Computed values

At the r²SCAN level, CaYZn<sub>2</sub>Ga<sub>4</sub> [Amm2] shows an enthalpy of formation of -0.46 eV atom⁻¹. According to r²SCAN, Fe<sub>4</sub>As<sub>3</sub> [C2/m] has an enthalpy of formation of -0.03 eV atom⁻¹.